DFT results

r²SCAN, harmonic gives Y3BiO7 (Cmcm) a ratio of the lowest phonon gap's upper edge to its lower (1 if there is no gap) by r2SCAN of 1, a zero-point energy by r2SCAN of 59.1 meV per atom and a vibrational entropy at 298 K by r2SCAN of 236 J/(mol K).
PBEsol+DMFT predicts that the (11-20) surface of CoNiCu2 (R-3m) (4.9 Å film) has an electronic heat capacity coefficient γ of 104.60 mJ/(mol K²).
PBEsol+DMFT gives the (100) Ba2CuO3 surface (Immm) (5.6 Å film) an electronic heat capacity coefficient γ of 2.490 mJ/(mol K²).
r2SCAN gives Sc2Ni4Zn5 (Fmmm) an energy above hull of 105 meV/atom, a cohesive energy of 3.38 eV/atom, a states at Fermi level of 0.59 per eV per atom, an unenhanced Sommerfeld coefficient of 15.4 mJ/(mol K²) and a density of 6.71 g/cm³.